Computed values

1. K3NaIn2Br6 (C2/m): r²SCAN+rVV10 enthalpy of formation -1.50 eV per atom
2. TaTiSi₂ (Pmn2₁, no. 31): DFT-PBEsol enthalpy of formation -0.69 eV per atom